First-principles data

PBEsol gives LiLa2Cu2 (space group P4/mbm) a unit-cell volume of 232.9 Å³, a number of atoms in the cell of 10 and a volume per atom of 23.29 Å³.
PBEsol gives LiSn2I5 (space group C2) a unit-cell volume (16 atoms) of 606.4 Å³.
r2SCAN predicts that Ti2RuOs (space group Fm-3m) has a unit-cell volume of 232.3 Å³ and a number of atoms in the cell of 16.
rev-vdW-DF2 predicts that Cd2FeO3Cl (space group P4/nmm) has a unit-cell volume (14 atoms) of 196.3 Å³.
PBEsol predicts that Ag2TaNbO6 (space group R-3) has a unit-cell volume (hexagonal axes) of 358.2 Å³ and a number of formula units Z of 3.
LDA predicts that Hf5C2N3 (space group C2/m) has a unit-cell volume of 229.4 Å³ and a number of atoms in the cell of 20.
PBEsol gives WTiRuNi (space group Pmmm) a unit-cell volume of 54.53 Å³, a number of formula units Z of 1 and a volume per atom of 13.63 Å³.
PBEsol gives ZrTa2Al4 (space group I4/mmm) a unit-cell volume (14 atoms) of 241.0 Å³.